Computed values

r2SCAN gives hexagonal TiMnSi (P-62m) a density of 5.08 g/cm³, an energy above competing phases of -92 meV/atom, a cohesive energy of 4.86 eV/atom and a states at Fermi level of 0.44 per eV per atom. PBEsol gives trigonal Mo(N3)2 (P-3m1) a density of 3.58 g/cm³, an energy above competing phases of 693 meV/atom and a states at Fermi level of 0.35 per eV per atom. r2SCAN+U gives monoclinic NiV2O6 (P21/c) a density of 4.56 g/cm³. HSE06 gives orthorhombic Dy3CrS6 (Pnnm) a density of 6.13 g/cm³ and an energy above competing phases of 2 meV/atom.